Calculated properties

DFT-r2SCAN run on NaPbBrF2 in No. 99 finished: E above hull = 11 meV/atom, E_coh = 3.68 eV/atom, mass per unit volume = 5.12 g/cc, ΔHf (incl. SOC) = -2.214 eV/atom
r2SCAN+U and HSE06 run on CaCoSi2O6 in No. 15 finished: ion-clamped dielectric constant = 3.01, ε_ion = 5.35, RI = 1.73, Δn = 0.033, sub-bandgap reflectance = 0.072, αel = 10.6 Å³ per formula unit
r2SCAN with the coupling to phonons run on Ti4Rh7Ge6 in No. 229 finished: electronic heat capacity coefficient calculated with r2SCAN, after any correction for spin-orbit interaction = 16.77 mJ/(mol K²)
r2SCAN+rVV10 run on FePd2Te6 in No. 12 finished: absolute local spin moment on Fe including SOC = 2.68 μB
DFT-r2SCAN run on CoRh3Pt12 in No. 123 finished: product of resistivity and electron mean free path along the least favourable axis = 9.24 ×10⁻¹⁶ Ω m², spin polarization P of the electric current = -1 %
DFT-r2SCAN run on BaAl4As2O12 in No. 87, at 300 K finished: 50% thermal conductivity accumulation frequency = 79 cm^-1, 90% thermal conductivity accumulation frequency = 276 cm^-1
r2SCAN+rVV10 with HSE06 band edges run on Tb2SiCl2 in No. 164, substitutional Zr impurity at the Tb site, in the growth that favours it most finished: energy of defect formation with the Fermi level at the gap centre = 1.02 eV
DFT-r2SCAN run on Fe2RuPt8 in No. 12 finished: calculated fundamental gap including spin–orbit effects = 0.00 eV
SOGGA run on Ta3RhCo8 in P2/m finished: D(E) averaged from about 0.4 eV below to about 0.4 eV above EF = 1.078 states/eV per atom
DFT-r2SCAN run on La2Cu0.5Pd0.5O4 in No. 139, chemically disordered alloy finished: average magnitude of the local Cu spin moment (atomic spheres) = 0.49 μB
r2SCAN+D3(BJ) run on PCl5 (phosphorus(V) chloride) in No. 14 finished: ΔHf = -0.76 eV/atom [expt.: PCl5 (P4/n): formation enthalpy = -443.5 kJ/mol (298 K)]
DFT-r2SCAN run on cotunnite hafnium(IV) oxide, at 600 K finished: lattice thermal conductivity κL in the a direction = 4.1 W/(m K), κL along b = 4.7 W/(m K), lattice thermal conductivity along the c axis = 3.3 W/(m K)
r2SCAN+rVV10 run on Sr2CoRuSi2 in No. 115 finished: net magnetization = 0.09 μB per atom
DFT-r2SCAN run on Ba3Pb4 in No. 71 finished: mean atomic volume = 41.0 Å³ per atom
DFT-r2SCAN run on Au8ZnIn2 in No. 71 finished: g(EF) = 0.28 per eV per atom
r2SCAN+rVV10 with HSE06 band edges run on zinc fluoride (110) (P42/mnm) with an yttrium monosilicide (111) (Cmcm) overlayer (remark: this method failed a lab check: a barrier's change between two metals on one substrate) finished: electron injection barrier = 0.306 eV, hole injection barrier = 5.85 eV
r2SCAN+rVV10 run on RbH2ICl8 in No. 2 finished: in-plane me* = 5.1 m_e, density of states effective mass for electrons = 6.1 m_e, 300 K effective density of conduction-band states NC = 3.8e+20 cm^-3, energy separation to the next conduction band = 0.02 eV, hole mass = 5.3 m_e, hole effective mass parallel to the layers = 8.3 m_e
DFT-HSE06 run on Au2(SeO3)2(SeO4) in Cmc21 finished: calculated direct band gap = 2.81 eV
DFT-r2SCAN run on Ga3SiCN3 in No. 6 finished: static relative permittivity = 10.1
DFT-r2SCAN run on La2Pt3Zn2 in Cmcm finished: La 5d contribution to N(EF) in states per eV per La atom = 0.85, La 4f contribution to N(EF) in states per eV per La atom = 0.097, Pt 5d contribution to N(EF) in states per eV per Pt atom = 0.19, Zn 3d contribution to N(EF) in states per eV per Zn atom = 0.008
DFT-PBEsol run on CaCdO2 in No. 62 finished: softest optical mode frequency at q = 0 (negative if unstable) = -29.75 cm^-1
DFT-r2SCAN run on Zr2S3 in P21/m finished: mean atomic volume = 21.3 Å³ per atom
r2SCAN+U+rVV10 run on Ag3MoCl7 in No. 8 finished: E above hull = 84 meV/atom, mass per unit volume = 4.00 g/cc
DFT-HSE06 run on ferrobustamite (Ca5FeSi6O18) finished: calculated energy band gap = 4.03 eV